DFT results

At the r²SCAN level, Ca₃MgS₄ (Cmmm, #65) shows a median energy of the optical transitions of 6.958 eV.
At the r2SCAN+rVV10 with HSE06 band edges level, a Sb-on-Ge substitution in CdCu₂GeSe₃Te (Cm, #8) (growth conditions giving the lowest defect formation energy) shows a formation energy with Fermi level at valence band top (charge +1) of 0.66 eV, a formation energy with Fermi level at valence band top (charge 0) of 1.24 eV and a formation energy with Fermi level at valence band top (charge -1) of 2.16 eV.
According to PBEsol+DMFT at 600 K, paramagnetic, BaMo₂O₆Sr (Fm3̄m, #225) has a mass enhancement by DMFT of 1.62, an electronic heat capacity coefficient γ by DMFT, per formula unit of 16.2 mJ/(mol K²), a largest instantaneous local moment along one axis by DMFT of 1.80 μB, a paramagnet's largest lasting local moment along one axis by DMFT of 0.59 μB and a paramagnet's gap by DMFT of 0.0 eV.
According to r²SCAN, Ga4As3N (P-43m) has a shear modulus of 52 GPa and a Young's modulus of 130 GPa.
According to a dielectric-dependent hybrid with spin–orbit coupling, the K₀.₅Na₀.₅TaO₃/AgTaO₃ heterojunction, pseudomorphic on GdScO₃(001) has a hole barrier from the first layer into the second of -0.690 eV, a calculated first layer's gap of 3.912 eV and a calculated second layer's gap of 3.280 eV.
At the r²SCAN level, Sr2LaPd4Sn3 (P-4m2) shows an electrons per atom (filled shells, La 5d) of 2.3, a band centre from the Fermi level (filled shells, La 5d) of -2.39 eV, an electrons per atom (filled shells, La 4f) of 0.2, a band centre from the Fermi level (filled shells, La 4f) of -2.32 eV, an electrons per atom (filled shells, Pd 4d) of 9.4 and a band centre from the Fermi level (filled shells, Pd 4d) of -3.25 eV.
At the HSE06 level, Ga vacancy in ScGa3N4 (Cm) (site 2a at 0.5 0 0.49) (remark: further charges may be stable) shows a zero phonon line (hole capture at charge -2) of 1.73 eV, a relaxation energy (hole capture at charge -2) of 0.53 eV, a mean phonon energy (hole capture at charge -2) of 61 meV, a lower bound on the Huang Rhys factor (hole capture at charge -2) of 8.7, a classical barrier to nonradiative capture (hole capture at charge -2) of 0.68 eV and an emission peak if radiative (hole capture at charge -2) of 1.20 eV.
According to r²SCAN, GaMnNiPt (F4̄3m, #216) (remark: elastically unstable) has an elastic constant (C11) of 91.7 GPa, an elastic constant (C12) of 217 GPa and an elastic constant (C44) of 89.6 GPa.
According to r²SCAN, AcMgO₆Tc (P312, #149) has a distance to the next valence band of 0.13 eV.
According to r2SCAN+rVV10, AsNaSr (P6̄2m, #189) has a mean electron mass of 0.18 electron masses.
According to HSE06, the (110) surface of Mg4MnTe4Se (I-4) (ending in half a plane of Te over Mg, from the bulk band edges) has a surface ionization energy of 6.50 eV.
According to r²SCAN, Cu₂Si₃Y₂ (Cmcm, #63) has an electrons per atom (filled shells, Y 4d) of 2.3, a band centre from the Fermi level (filled shells, Y 4d) of -3.03 eV, an electrons per atom (filled shells, Cu 3d) of 9.7, a band centre from the Fermi level (filled shells, Cu 3d) of -3.81 eV, an electrons per atom (filled shells, Si 3p) of 3.1 and a band centre from the Fermi level (filled shells, Si 3p) of -3.66 eV.
At the revTPSS level, BaNiPdGe2 (I-4m2) shows an energy of formation of -0.54 eV per atom.
According to r2SCAN+rVV10, La4CSe2S (P2/m) has a states at the Fermi level per eV per atom of its element (La 5d) of 0.51, a states at the Fermi level per eV per atom of its element (La 4f) of 0.075, a states at the Fermi level per eV per atom of its element (C 2p) of 0.095, a states at the Fermi level per eV per atom of its element (Se 4p) of 0.062 and a states at the Fermi level per eV per atom of its element (S 3p) of 0.033.
According to r2SCAN+rVV10, R3m GeTe(11-20) on R-3c InF3(10-14) has a shortest distance across of 1.87 Å.
At the optB88-vdW level, Al₂Fe₇ (P3̄m1, #164) (remark: doubtful: it includes the strain energy of another functional's geometry) shows an energy of formation of -0.18 eV per atom.
According to r²SCAN, Co₃Ni₃Ta₂ (Pmmm, #47) has a reflectance (450 nm) of 62 %, a reflectance (550 nm) of 64 %, a reflectance (633 nm) of 63 % and a reflectance (650 nm) of 62 %.
At the WC level, Fe5Ga (Cmmm) (+0.8% biaxial strain in the (001) plane) shows a density of states within about 0.2 eV of the Fermi level of 0.861 states/eV per atom, a spin polarisation near the Fermi level of -16.56 % and a largest spin moment on one atom of 2.352 μB.
According to r²SCAN, Ta10W (C2/m) has a permittivity at 633 nm (ε1) of -2.3 and a permittivity at 633 nm (ε2) of 8.6.
At the r2SCAN shifted to the HSE06 gap level, LaS₃Tb (Pnma, #62) (remark: 4f levels left out) shows a calculated onset above band gap of 0.80 eV, an onset of direct absorption at 10 per μm of 3.12 eV, a direct absorption at 589 nm of 0.79 per μm and an efficiency of an ideal solar cell 0.5 μm thick by direct absorption of 12.2 %.
According to r2SCAN+rVV10, a film of SiC(110) [F4̄3m] on BaSe₃(100) [P4̄2₁m] has a work of separation of 1.53 J/m², a shortest distance across of 2.00 Å and an interface dipole of -0.700 eV.
At the PBEsol with spin–orbit coupling level, AuBa₂Cu (Pmc2₁, #26) shows a plasma energy of 2.2 eV, a root mean square Fermi speed of 0.31 ×10⁶ m/s, a coupling weighted logarithmic mean phonon energy of 7.3 meV, a coupling weighted root mean square phonon energy of 8.5 meV, a lambda times mean square phonon energy of 23 meV² and a phonon energy below which half of lambda lies of 7.6 meV.
At the r2SCAN+rVV10 level, VTcTe (F-43m) shows a volume of 18.3 Å³ per atom.
According to HSE06, positive charge carriers (holes) in In₇Te₁₀ (R32, #155) has a highest power factor over relaxation time (300 K) of 6.6 ×10¹⁰ W/(m K² s), a highest power factor over relaxation time (600 K) of 6.0 ×10¹⁰ W/(m K² s) and a highest power factor over relaxation time (900 K) of 5.7 ×10¹⁰ W/(m K² s).